DFT results

When LaIr2GeSi in I4mm is calculated with PET-OMat-S (machine-learned potential), the unit cell volume is 183.6 Å³ and the number of atoms in the cell is 10. When delta2-MoN is calculated with GGA-PBEsol, the volume of the unit cell (4 atoms) is 39.34 Å³. We ran r²SCAN on tetragonal intermetallic Ni2Pd4CuZn in P4/mmm and found that its volume of the unit cell (Z = 1) is 106.5 Å³ and its volume per atom is 13.31 Å³. We ran r²SCAN on tetragonal ZnIn2SnP4 (zinc indium tin phosphide) in I-42m and found that its conventional cell volume is 386.6 Å³ and its number of atoms in the cell is 16. We ran DFT-LDA on Mg2Sr Laves phase and found that its cell volume V is 348.8 Å³ and its number of atoms in the cell is 12. We ran PET-MAD-S 1.6 (machine-learned potential) on tetragonal intermetallic Ti2WAl2 in P4/mbm and found that its unit cell volume is 157.0 Å³, its number of formula units Z is 2 and its volume per atom is 15.70 Å³. We ran r²SCAN on Be2GaPN4 in I-42m and found that its volume of the unit cell is 137.0 Å³ and its number of formula units Z is 2. When tetragonal intermetallic Mg2Sc3Ag in P4/mmm is calculated with r²SCAN, the conventional cell volume is 132.2 Å³ and the number of atoms in the cell is 6. We ran PET-OMat-S (machine-learned potential) on tetragonal intermetallic ZnPd2In in P4/mmm and found that its cell volume V is 64.99 Å³, its number of formula units Z is 1 and its volume per atom is 16.25 Å³. We ran GGA-PBEsol on tetragonal GaAl2P3 (gallium aluminum phosphide) in I-4m2 and found that its volume of the conventional unit cell is 244.3 Å³, its number of atoms in the cell is 12 and its volume per atom is 20.36 Å³. When tetragonal YCo2As2 (yttrium cobalt arsenide) in I4/mmm is calculated with SevenNet-l3i5 (machine-learned potential), the unit-cell volume is 160.7 Å³ and the number of formula units Z is 2. We ran MACE-MPA-0 (machine-learned potential) on tetragonal Co2Ni3Si10 (cobalt nickel silicide) in I4/mmm and found that its unit cell volume (Z = 2) is 396.2 Å³. We ran WC on MgAs2P2 in P21/c and found that its unit cell volume is 213.0 Å³ and its number of atoms in the cell is 10. When rhombohedral Li3Mn4O7 (lithium manganese oxide) in R3 is calculated with r2SCAN+U, the unit cell volume (hexagonal axes) is 387.2 Å³, the number of atoms in the cell is 42 and the volume per atom is 9.220 Å³. When orthorhombic AlGa4P2N2Sb in Imm2 is calculated with GGA-PBEsol, the cell volume (Z = 2) is 344.1 Å³ and the volume per atom is 17.21 Å³. When orthorhombic K2PdSe2 (potassium palladium selenide) in Immm is calculated with PET-OMAD-S (machine-learned potential), the unit cell volume is 263.5 Å³ and the number of formula units Z is 2. We ran r2SCAN+SOC on orthorhombic Ga3Mo3Nb3Ti2Sc in Cmm2 and found that its volume of the conventional unit cell is 397.0 Å³ and its number of formula units Z is 2. When rhombohedral PbZrO3 (lead zirconium oxide) in R-3c is calculated with HSE, the cell volume (hexagonal axes, 30 atoms) is 422.4 Å³ and the volume per atom is 14.08 Å³. When monoclinic YGaAlN3 (yttrium gallium aluminum nitride) in Cc is calculated with GGA-PBE, the unit-cell volume is 314.1 Å³ and the number of atoms in the cell is 24. We ran PBEsol, at 300 K with vibrations, on the crystal relaxed again in that on rock-salt SrTe in Fm-3m and found that its cell volume V is 292.5 Å³, its number of atoms in the cell is 8 and its volume per atom is 36.56 Å³. We ran r²SCAN on monoclinic Zr3NiPd3As4 (zirconium nickel palladium arsenide) in Pm and found that its unit cell volume is 195.7 Å³ and its number of formula units Z is 1. We ran optB88-vdW on trigonal Al3GaAs3Sb in P3m1 and found that its cell volume is 202.6 Å³ and its number of formula units Z is 1. We ran r²SCAN on tetragonal MoC (molybdenum carbide) in I41md and found that its volume of the unit cell (Z = 4) is 82.72 Å³. We ran vdW-DF-C09 on tetragonal Cu2CrS4 (copper chromium sulfide) in P-42m and found that its volume of the conventional unit cell (7 atoms) is 132.6 Å³. When rhombohedral In2PSb in R3m is calculated with HISS, the unit cell volume (hexagonal axes) is 709.1 Å³ and the number of formula units Z is 6. We ran r²SCAN on LaCmAu2 in Fm-3m and found that its volume of the unit cell is 409.8 Å³ and its number of atoms in the cell is 16. We ran GGA-PBEsol on orthorhombic Pr3SbTe2 in Immm and found that its volume of the conventional unit cell (12 atoms) is 380.8 Å³. We ran RPBE on h-ScN in P63/mmc and found that its unit cell volume (4 atoms) is 55.45 Å³. When trigonal CsMgCoH6 (cesium magnesium cobalt hydride) in P312 is calculated with r²SCAN, the conventional cell volume is 119.1 Å³ and the number of formula units Z is 1. When orthorhombic intermetallic Sc2CoCuIn4 in Amm2 is calculated with r²SCAN, the unit cell volume (Z = 2) is 308.5 Å³. We ran r²SCAN on Pd2Au2Al in I4/mmm and found that its unit cell volume is 156.4 Å³ and its number of formula units Z is 2. We ran r2SCAN+rVV10 on Gd3BiO4Br4 in Amm2 and found that its cell volume V (24 atoms) is 491.0 Å³ and its volume per atom is 20.46 Å³.